DFT results

| compound | symmetry | case | functional | longitudinal modulus used as AMSET input [GPa] |
|---|---|---|---|---|
| 1T-SnSe2 | P-3m1 | temperature: 600, bands: hse06, carriers: electrons, doping: 19 | strained cells' stresses (r2SCAN+rVV10) | 59 |